Simulation summary

Crystal; Space group; System; Theory; Four-phonon scattering fraction for heat-carrying modes at 300 K from the Boltzmann transport equation with r2SCAN+U [%]; Λ50 (r2SCAN+U phonon BTE, 300 K) [nm]
Sr2W2O7; C2/c; temperature: 300; r2SCAN+U; 14.7; 4.7